With HSE06 with spin–orbit coupling, we obtain for the Al0.125Ga0.875As/Al0.125Ga0.875As0.1875P0.8125 heterojunction, pseudomorphic on GaAs(001) a ΔE_c (Al0.125Ga0.875As0.1875P0.8125 relative to Al0.125Ga0.875As) of 0.0199 eV, a ΔE_v (Al0.125Ga0.875As relative to Al0.125Ga0.875As0.1875P0.8125) of 0.221 eV, a computed band gap of Al0.125Ga0.875As of 1.44 eV and a computed band gap of Al0.125Ga0.875As0.1875P0.8125 of 1.68 eV.
With r2SCAN, against HSE06's band edges, we obtain for H_{i} in CuGaOS (P2_1/c, monoclinic) a donor CTL below the CB minimum of 0.44 eV, an ionization energy of the deepest defect level, measured from the nearer band edge of 0.44 eV, an E_A − E_V of 0.90 eV and a H⁺ interstitial formation energy at the valence band edge of 0.81 eV.
Calculations on Sc4Sb3Se (Pm-3m) with LDA yield a minimum optical phonon frequency ω_min at the Γ point (imaginary modes negative) of 71.28 cm-1.
Calculations on HfZrBi (I4mm, tetragonal) with r2SCAN yield a 5d orbital population per Hf atom (occupied states) of 3.0, a DOS-weighted average of E − E_F over occupied Hf 5d states of -1.99 eV, a 4d orbital population per Zr atom (occupied states) of 3.2, a DOS-weighted average of E − E_F over occupied Zr 4d states of -1.88 eV, a 6s orbital population per Bi atom (occupied states) of 1.6 and a DOS-weighted average of E − E_F over occupied Bi 6s states of -11.91 eV.
With r2SCAN, we obtain for Tb3Ag3Ga8 (Immm, orthorhombic) a reflectance at a wavelength of 450 nm of 59 %, a reflectance at a wavelength of 550 nm of 59 %, a reflectance at a wavelength of 633 nm of 61 % and a reflectance at a wavelength of 650 nm of 61 %.
Calculations on Ba3ZrIr2O9 (P6_3/mmc, hexagonal) (absolute temperature 600 K) with r2SCAN yield a 100 × F_cubic/F_harmonic at classical thermal displacements of 22, a percentage share of four-phonon interactions in the scattering of heat-conducting phonons of 12 and a percentage contribution of tunneling to thermal conductivity of 19.
Calculations on SrTa2O6 (P4/mmm, tetragonal) (biaxially strained by +2% in the (001) plane, cell otherwise fixed) with HSE06+BSE yield a spectral reflectance at 589 nm of 16.13 % and a refractive index n (λ = 589 nm) of 2.342.
Calculations on CoSi2(111)/Si(111) interface (type A) with Pt substituted for Co (incorporated dose: 0.65x10^14 at/cm2) with r2SCAN (remark: another sort of site lies lower; an idealized interface; this method failed its lab check) yield a ΔΦ_Bn (doped − undoped) of -0.02 eV.
Calculations on TlInP2Se6 (P-1, triclinic) with r2SCAN+rVV10 yield a single-crystal elastic constant C24 of -1.6 GPa, a single-crystal elastic constant C25 of -0.5 GPa, a single-crystal elastic constant C26 of -3.4 GPa, a single-crystal elastic constant C34 of 9.3 GPa, a single-crystal elastic constant C35 of -3.2 GPa and a single-crystal elastic constant C36 of 2.2 GPa.
With r2SCAN, we obtain for Y2ScRuGa3Ge2 (Amm2) an ω_p of 1.9 eV, an rms Fermi velocity √⟨v_F²⟩ of 0.33 ×10⁶ m/s, a logarithmic average phonon frequency ω_log of 17 meV, a root-mean-square phonon energy ħω_2 weighted by electron–phonon coupling of 20 meV, a λ⟨ω²⟩ of 87 meV² and a phonon energy ħω where cumulative λ(ω) reaches λ/2 of 19 meV.
With r2SCAN, we obtain for In3O2F5 (Pnma, orthorhombic) a mean Bader atomic volume of indium of 11.0 Å3, a mean Bader atomic volume of oxygen of 12.0 Å3 and a mean Bader atomic volume of fluorine of 11.9 Å3.
Calculations on La2YZnTe5 (Cmc21) with r2SCAN+rVV10 yield a D(E_F) with spin-orbit interaction of 0.24 per eV per atom.
With r2SCAN, we obtain for Nb4GaSnC2 (P-6m2, hexagonal) a 400–700 nm absorption cross section per volume of a sphere in water in the small-particle limit of 13 μm²/μm³ and a 700–1350 nm absorption cross section per volume of a sphere in water in the small-particle limit of 6.2 μm²/μm³.
Calculations on Rb2SrZn2O4 (C2/m, monoclinic) with HSE06 yield a computed electronic band gap of 3.32 eV.
Calculations on a (010) slab of Co4Al5Si (C2/m, monoclinic) (film thickness 7.9 Å) with r2SCAN yield a near-Fermi-level density of states (DOS, window half-width ≈ 0.2 eV) of 0.663 states/eV per atom.
Calculations on Cr4Si4O13 (P-1, triclinic) with HSE06 yield a computed electronic band gap of 2.75 eV.
With r2SCAN, we obtain for Y2SnSi (P21/m) an incompressibility of 79 GPa.
Calculations on CsY(CO3)2 (C2/c, monoclinic) with r2SCAN yield an E_f of -2.30 eV per atom.
Calculations on VCr3Al (Cm, monoclinic) with r2SCAN yield a single-crystal elastic constant C44 of 106 GPa, a single-crystal elastic constant C55 of 105 GPa, a single-crystal elastic constant C66 of 108 GPa, a single-crystal elastic constant C15 of 15.3 GPa, a single-crystal elastic constant C25 of 0.3 GPa and a single-crystal elastic constant C35 of -9.9 GPa.
Calculations on a chemically disordered alloy of Y1.3Sc0.7Si2O7 (C2/m, monoclinic) with r2SCAN (remark: The cell didn't keep the structure that is given, since the atoms of one kind of site moved 0.11 Å together, so its values are those of a distorted form) yield an E_f of -3.48 eV per atom.
Calculations on MgMn6Nb4O18 (P3) with HSE06 yield a computed minimum vertical gap between the valence and conduction bands of 1.36 eV.
With HSE03, we obtain for a two-dimensional crystal of HfPtS3Se (Pm, monoclinic) (2 ML) an effective mass of electrons of 0.38 m0.
Calculations on CaYAg2 (P4/mmm, tetragonal) with r2SCAN yield a volume of 24.5 Å³/atom.
Calculations on Pb6WO6(BO3)2 (Cmcm, orthorhombic) with r2SCAN with spin–orbit coupling yield a valence-band spin splitting Δ_v of 0.00 meV, a linear-in-k valence-band spin-splitting parameter of 0.00 eV Å, a spin-orbit-induced spin splitting in the conduction band of 0.00 meV and a spin-splitting parameter α of the conduction band of 0.00 eV Å.
Calculations on ZnSnF6 (R-3) (-1.5% biaxial strain in the (0001) plane) with r2SCAN yield a strain perpendicular to the (0001) plane of 0.920 %.
Calculations on SnClI (Pnma, orthorhombic) with GW (G0W0 from r2SCAN) yield a computed electronic band gap of 3.56 eV.
With r2SCAN+rVV10, we obtain for BaLaCuS3 (Cmcm, orthorhombic) a ratio of bulk modulus to shear modulus of 2.52, a longitudinal wave velocity of 4.10 km/s, a transverse speed of sound of 2.09 km/s, a mean sound velocity v_m of 2.34 km/s, a Debye temperature θ_D of 239 K and a κ_L,min of 0.54 W m⁻¹ K⁻¹.
With r2SCAN, we obtain for HfCr3Ge2 (P6_3/mmc, hexagonal) an E_f of -0.17 eV per atom.
With r2SCAN+rVV10, we obtain for PbEr2Se4 (Pnma, orthorhombic) an Er–Se nearest-neighbor distance of 2.77 angstrom and a Pb–Se nearest-neighbor distance of 3.06 angstrom.
Calculations on SrVF5 (C2/c, monoclinic) with HSE06 yield a maximum absolute local magnetic moment on V (atomic-sphere integration) of 1.51 μ_B.
Calculations on Sc2ZrAgO (P4/mmm, tetragonal) with r2SCAN yield an interband part of Im ε(ω) at a photon energy of 0.5 eV of 16, an interband part of Im ε(ω) at a photon energy of 0.75 eV of 24, an interband part of Im ε(ω) at a photon energy of 1 eV of 30, an interband part of Im ε(ω) at a photon energy of 1.25 eV of 24, an interband part of Im ε(ω) at a photon energy of 1.5 eV of 21 and an interband part of Im ε(ω) at a photon energy of 2 eV of 17.
Calculations on Pb2Mg2S3Se (R-3m) (on the lattice of Pb2Cd2S3Se) with HSE06 yield a computed electronic band gap of 1.20 eV.